DFT results

formula	space group	system	theory	remark	result	experiment
B20 MnSi	-	-	r2SCAN, for the best-conducting or the mean polarisation	above a zero of ε1 at 0.35 eV that is too damped to count	energy of the lowest plasmon for the best-conducting or the mean polarisation 21.33 eV	-
TcNpBaO6	P312	-	r2SCAN+U	-	mean Bader basin volume (Ba) 26.2 Å³; mean Bader basin volume (Np) 14.5 Å³; mean Bader basin volume (Tc) 10.7 Å³; mean Bader basin volume (O) 16.0 Å³	-
chalcopyrite CdSiAs2	I-42d	under uniaxial strain of +2% in the [001] direction	GLLB-SC	-	calculated band gap 1.32 eV	unstrained CdSiAs2 (I-42d): band gap 1.52 eV
Li4Sc3PaS8	R-3m	-	r2SCAN	-	states at Fermi level with spin-orbit coupling 0.40 per eV per atom	-
tetragonal lanthanum oxychloride (001) grown on cubic copper tantalum selenide (100)	-	-	r2SCAN+rVV10 with HSE06 band edges	-	valence offset (film less substrate) -2.51 eV; conduction offset (film less substrate) 0.696 eV	-
BaSnGeO5	C2/c	-	r2SCAN	-	distance to the next valence band 0.18 eV	-
amorphous In2O3	-	Hf on In's site, mean over sites, Fermi level at the valence band's top, against hcp Hf and tetragonal In	r2SCAN	the same calculation in HSE06 failed its lab check; a learned potential made the glass	formation energy (charge +1) -7.04 eV	-
OsCoSr2O6	I4/m	-	BEEF-vdW	-	density of states within about 0.2 eV of the Fermi level 0.910 states/eV per atom; spin polarisation near the Fermi level 12.21 %; largest spin moment on one atom 2.636 μB	-
AgMnSc2	P4/mmm	-	r2SCAN	-	volume 19.6 Å³ per atom	-
Ni2EuAs2	I4/mmm	-	r2SCAN	-	colour CIELAB (L*) 77; colour CIELAB (a*) -5; colour CIELAB (b*) 22; colour CIELAB (C*) 22	-
Nb2Mn4O9	P-3c1	absolute temperature 300 K	r2SCAN+U	-	lattice thermal conductivity within one 100 nm grain (a) 3.0 W/(m K); lattice thermal conductivity within one 100 nm grain (b) 3.0 W/(m K); lattice thermal conductivity within one 100 nm grain (c) 3.2 W/(m K)	-
C30H20	P-1	pressurized to 2 GPa	LDA	doubtful	hole mass (harmonic mean over directions) 6.032 m_e	-
C20H20Br2CuN4O4	P-1	-	r2SCAN+rVV10 shifted to the HSE06 gap	-	onset of direct absorption at 1 per μm 3.17 eV; calculated onset above band gap 0.01 eV; onset of direct absorption at 10 per μm 4.58 eV; direct absorption at 589 nm 0.00 per μm; efficiency of an ideal solar cell 0.5 μm thick by direct absorption 0.5 %	-
Cs3N4H12F3	I-43d	free holes	HSE06 + SOC	The holes are so heavy that they may hop rather than move in bands, which the calculation assumes	Seebeck coefficient at 600 K (doping 1e+18 per cm³) 818 μV/K; Seebeck coefficient at 600 K (doping 1e+19 per cm³) 620 μV/K; Seebeck coefficient at 600 K (doping 1e+20 per cm³) 421 μV/K; Seebeck coefficient at 600 K (doping 1e+21 per cm³) 223 μV/K	-
Ba2ZrS4	I4/mmm	-	HSE06 + SOC	-	undoped conductivity over relaxation time (a, 900 K) 0.0055 ×10¹⁸ per Ω m s; undoped conductivity over relaxation time (c, 900 K) 0.00099 ×10¹⁸ per Ω m s	-
MnMgCaCl6	P42nm	-	r2SCAN+U	-	electron effective mass 6.50 electron masses	-
VYCa2O6	P21/c	-	r2SCAN	-	hole mass (at 15° from the normal to the ab plane) 2.8 m_e; hole mass (along b) 6.7 m_e; hole mass (at 15° from a) 9.5 m_e	-
C12H9BrN2O2S	P-1	-	r2SCAN+rVV10	-	electron effective mass 4.30 electron masses	-
ZnRh2Fe	P4/mmm	-	r2SCAN	-	field gradient Vzz (Fe) -1.68 ×10²¹ V/m²; field gradient's asymmetry (Fe) 0.00; field gradient Vzz (Rh) -2.30 ×10²¹ V/m²; field gradient's asymmetry (Rh) 0.50; field gradient Vzz (Zn) 0.35 ×10²¹ V/m²; field gradient's asymmetry (Zn) 0.00	-
Sn2Zn2AsP3	C2	-	r2SCAN	-	elastic constant (C46) 0.0 GPa	-
BiLa5	Cmmm	-	r2SCAN	-	magnetisation 0.005 T; spin polarisation at Fermi level 5 %	-
TiHf3O8	P-4m2	-	SCAN	doubtful	hole mass (harmonic mean over directions) 1.224 m_e	-
zircon-type terbium vanadate (110) grown on cuprite cuprous oxide (111)	-	-	r2SCAN+rVV10 with HSE06 band edges	4f levels left out	valence offset (film less substrate) -3.11 eV; conduction offset (film less substrate) -0.60 eV	-
TaSrAsO6	P312	absolute temperature 300 K	r2SCAN	-	frequency below which heat is carried in 100 nm grains (50%) 70 cm-1; frequency below which heat is carried in 100 nm grains (90%) 173 cm-1	-